Computed values

Within DFT (r2SCAN), orthorhombic AgO<sub>6</sub>PdPt<sub>2</sub> [Cmmm] is found to have a volume of the conventional unit cell of 234.4 Å³ and a number of atoms in the cell of 20.
Within BLYP, tetragonal Ga<sub>3</sub>SiSr [I4mm] is found to have a volume of the conventional unit cell of 233.0 Å³ and a number of formula units Z of 2.
Within DFT (PBE), SnGe [P63mc] is found to have a volume of the conventional unit cell of 119.8 Å³ and a number of formula units Z of 2.
hexagonal CO<sub>2</sub> [P6<sub>2</sub>22] was studied in DFT (PBEsol), where its volume of the conventional unit cell (Z = 3) equals 72.85 Å³.